First-principles data

Sr-In compound SrIn$_4$ (space group I4/mmm, #139) | r2SCAN | average net Bader charge per Sr atom: 1.42 e | average net Bader charge per In atom: -0.36 e
niobium vanadium cobalt nitride (Nb$_2$V$_4$Co$_3$N$_3$) (space group C2/c, #15) | r2SCAN | average net Bader charge per Nb atom: 1.20 e | average net Bader charge per V atom: 1.22 e | average net Bader charge per Co atom: -0.75 e | average net Bader charge per N atom: -1.68 e
barium bismuth nitride (Ba$_9$Bi$_3$N$_2$) (space group P-3m1, #164) | r2SCAN+rVV10 | average net Bader charge per Ba atom: 1.08 e | average net Bader charge per Bi atom: -1.92 e | average net Bader charge per N atom: -1.83 e
Co$_3$Pa(BO$_3$)$_4$ (space group C2, #5) | r2SCAN+U | average net Bader charge per Co atom: 1.59 e | average net Bader charge per Pa atom: 3.05 e | average net Bader charge per B atom: 2.42 e | average net Bader charge per O atom: -1.46 e